Calculated properties

formula	symmetry	method	remark	result
GeS2	P63/mmc	LDA	doubtful: it relaxed to a cell whose proportions differ from the given one's by over 8%	unit cell volume 106.8 Å³; number of formula units Z 2; volume per atom 17.79 Å³
rhombohedral MoSiC₂	R3m, No. 160	r2SCAN	-	unit cell volume (hexagonal axes) 124.2 Å³; number of formula units Z 3; volume per atom 10.35 Å³
TlAlPAs	P3m1	PBEsol	-	unit cell volume 99.31 Å³; number of atoms in the cell 4
monoclinic B₂S₂O₉	C2, No. 5	HSE06+D3	-	unit cell volume 281.2 Å³; number of atoms in the cell 26
tetragonal Ni₂CuSn	P4/mmm, No. 123	PBEsol	-	unit cell volume 51.23 Å³; number of formula units Z 1; volume per atom 12.81 Å³
triclinic Be₁₆Ge₈Si₈SbP₃₁	P1, No. 1	r2SCANh	-	unit cell volume 1101 Å³; number of formula units Z 1
monoclinic KCuPuBr₆	C2/c, No. 15	r2SCAN+U+rVV10	-	unit cell volume 1182 Å³; number of atoms in the cell 36
RhSn2	Fm-3m	HSE06	-	unit cell volume 252.7 Å³; number of formula units Z 4
orthorhombic Sr₃Ir	Cmcm, No. 63	optB86b-vdW	-	unit cell volume 557.6 Å³; number of atoms in the cell 16
monoclinic ScHf₈TiN₁₂	Cm, No. 8	r2SCAN	-	unit cell volume 515.2 Å³; number of formula units Z 2; volume per atom 11.71 Å³
orthorhombic Ti₂CdSi	Pmmm, No. 47	PBEsol	-	unit cell volume 63.96 Å³; number of formula units Z 1; volume per atom 15.99 Å³
cubic Tl₃PS₄	I-43m, No. 217	r2SCAN+rVV10	-	unit cell volume (16 atoms) 428.6 Å³; volume per atom 26.79 Å³
monoclinic LiFeAs₂O₇	C2, No. 5	PBE	-	unit cell volume 268.1 Å³; number of formula units Z 2
MgZn3O4	P3m1	SevenNet-0 (machine-learned potential)	-	unit cell volume 98.90 Å³; number of formula units Z 1
rhombohedral HgGeSb₂	R-3m, No. 166	PET-OMat-S (machine-learned potential)	-	unit cell volume (hexagonal axes, Z = 3) 313.2 Å³
rhombohedral InAl₄N₂P₃	R3m, No. 160	vdW-DF3-opt2	-	unit cell volume (hexagonal axes, 30 atoms) 521.7 Å³; volume per atom 17.39 Å³
WCoSi	P3112	LDA	-	unit cell volume 111.3 Å³; number of atoms in the cell 9; volume per atom 12.37 Å³
tetragonal Lu₂RuHg	P4/mmm, No. 123	r2SCAN	-	unit cell volume (4 atoms) 84.00 Å³; volume per atom 21.00 Å³
tetragonal BaNiSnGe₂	I4mm, No. 107	PBEsol	-	unit cell volume 214.1 Å³; number of atoms in the cell 10
hexagonal C₃Si₃N₈	P-6, No. 174	PET-OMAD-S+D3(BJ) (machine-learned potential)	-	unit cell volume (14 atoms) 113.0 Å³
B2 CsH	-	LDA	-	unit cell volume (Z = 1) 48.89 Å³; volume per atom 24.44 Å³
tetragonal AuInSn₂	P4mm, No. 99	OFR2	-	unit cell volume 93.85 Å³; number of atoms in the cell 4
TaMo2	P63/mmc	r2SCAN	-	unit cell volume (12 atoms) 203.7 Å³
Ru7Al	Fm-3m	SevenNet-0 (machine-learned potential)	-	unit cell volume 441.5 Å³; number of atoms in the cell 32; volume per atom 13.80 Å³